| Crystal | Symmetry | System | Method | Result |
|---|---|---|---|---|
| CaAgP | P-62m | $\mathrm{Si_{P}}$ defect, Wyckoff position 1a at (0, 0, 0), chemical potentials most favourable to the defect | r2SCAN with HSE06 band edges | formation energy E$_{f}$ of the defect with charge 0 for a Fermi level at the top of the valence band 0.62 eV; formation energy E$_{f}$ of the defect with charge -1 for a Fermi level at the top of the valence band 0.65 eV |
| C28H38Cl2Cu2N2P2PtS2 | P-1 | - | r2SCAN+rVV10 | hole effective mass m$_{h}$* at 17° to the [111] axis 1.4 m0; hole effective mass m$_{h}$* at 19° to the [1−10] axis 3.0 m0; effective mass of holes at 18° to the c-axis 43 m0 |